DFT results

- YNi₂B₂C (No. 139): PET-OMat-S (machine-learned potential) volume of the unit cell 130.3 Å³, number of formula units Z 2
- RhSn₂ (No. 140): vdW-DF-cx volume of the unit cell 234.0 Å³, number of atoms in the cell 12, volume per atom 19.50 Å³